DFT results

Compound, Space group, System, Functional, Result, measured
Ba5Rh5Ga, Amm2, -, r²SCAN, density 6.63 g/cm³; cohesive energy 3.95 eV/atom; states at Fermi level 0.53 per eV per atom, -
AgHgF7, C2/c, -, PBE, density 3.90 g/cm³; energy above competing phases -31 meV/atom; cohesive energy 2.17 eV/atom, -
WCo2P3, P-6m2, -, r²SCAN, density 8.65 g/cm³; cohesive energy 5.07 eV/atom; states at Fermi level 0.388 per eV per atom, -
Mg3CuAl3Si2, P-62m, -, r²SCAN, density 3.00 g/cm³; energy above competing phases 37 meV/atom; cohesive energy 3.37 eV/atom; states at Fermi level 0.29 per eV per atom, -
rocksalt HfN, -, -0.8% uniaxial strain along [110], PBEsol, density 14.07 g/cm³; mean distance to the nearest neighbour 2.246 Å; shortest distance from Hf to its first shell of neighbours 2.246 Å; longest distance from Hf to its first shell of neighbours 2.252 Å; mean transverse strain 0.223 %, "unstrained HfN (cubic, Fm-3m): density 13.84 g/cm³ (theoretical)"
Zr7Mn2Te2, Imm2, -, r²SCAN, density 6.93 g/cm³; energy above competing phases 60 meV/atom; cohesive energy 5.03 eV/atom; states at Fermi level 0.75 per eV per atom, -
MgGa2, P6_3/mmc, -, PBE, density 4.70 g/cm³; energy above competing phases 7 meV/atom; cohesive energy 2.37 eV/atom; states at Fermi level 0.29 per eV per atom, -
NaCl-type LiF, -, -, LDA, density 2.88 g/cm³, "density 2.64 g/cm³ (cubic, 298 K)"
KAgO2, Cmcm, -, r²SCAN, density 3.97 g/cm³; energy above competing phases 6 meV/atom; cohesive energy 3.13 eV/atom, -
K2ReBr6, P2_1/c, -, PBE, density 3.98 g/cm³; energy above competing phases -26 meV/atom; cohesive energy 2.98 eV/atom, "K2ReBr6 (J1_1 type, Fm-3m): density 4.4 g/cm³ (X-ray density)"
thortveitite-type Er2Si2O7, -, -, r²SCAN, density 5.97 g/cm³; energy above competing phases -25 meV/atom, "density 5.78 g/cm³ (type C (monoclinic), powder, 293 K, pycnometer)"
DyAu6In, Pmm2, no spin, PBE, density 15.53 g/cm³; states at Fermi level 0.35 per eV per atom, -
α-LiBO2, -, -, r²SCAN+rVV10, density 2.31 g/cm³; energy above competing phases 32 meV/atom; cohesive energy 5.98 eV/atom, density 2.18 g/cm³
PbCl2, Pca2_1, -, r²SCAN+rVV10, density 5.42 g/cm³; cohesive energy 3.35 eV/atom, "PbCl2 (Pnma): density 5.85 g/cm³ (specific gravity), cohesive energy 191.2 kcal/mol"
Na2CrMoS4, P2/c, -, r²SCAN, density 3.68 g/cm³; cohesive energy 4.02 eV/atom, -
KCuAu2S2, C2/m, -, r²SCAN, density 6.07 g/cm³; energy above competing phases 3 meV/atom; cohesive energy 3.46 eV/atom, -
BiPdSe, P2_13, -, r²SCAN, density 9.55 g/cm³; energy above competing phases -25 meV/atom; cohesive energy 3.38 eV/atom, "density 9.86 g/cm³ (padmaite, calculated from X-ray cell)"
KTbTe2, R-3m, -, r²SCAN+rVV10, density 5.35 g/cm³; energy above competing phases -160 meV/atom, -
Ca2LaGe2Si2, P-4m2, -, r²SCAN, density 4.23 g/cm³; cohesive energy 4.31 eV/atom; states at Fermi level 0.46 per eV per atom, -
H2S2, P2_1, -, r²SCAN+D4, density 1.69 g/cm³; energy above competing phases 60 meV/atom, -
Sc2BeB2C, P-6m2, -, r²SCAN, density 3.63 g/cm³; energy above competing phases 5 meV/atom; cohesive energy 6.03 eV/atom; states at Fermi level 0.32 per eV per atom, -
EuSiF6, P4_2/mcm, -, r²SCAN+rVV10, density 4.92 g/cm³; energy above competing phases 38 meV/atom; cohesive energy 5.33 eV/atom, -
HeCdV2O6, C2/m, -, r²SCAN+rVV10, density 4.08 g/cm³; energy above competing phases 24 meV/atom; cohesive energy 4.91 eV/atom, -
Mn4FeIr3N, P4/mmm, -, r²SCAN, density 12.76 g/cm³; energy above competing phases 79 meV/atom; cohesive energy 5.24 eV/atom; states at Fermi level 0.51 per eV per atom, -